{"formula": "PtHfO4", "sg": "No. 74", "xc": "r2SCAN", "G [GPa]": 82, "elastic modulus [GPa]": 214}
{"formula": "ordered Ge0.25Si0.75", "sg": "No. 115", "case": "electrons in the conduction band", "xc": "PBEsol on HSE06 bands", "m*_cond ∥ a at T = 300 K [m₀]": 0.54, "inertial (conductivity) effective mass parallel to c at 300 K [m₀]": 0.23}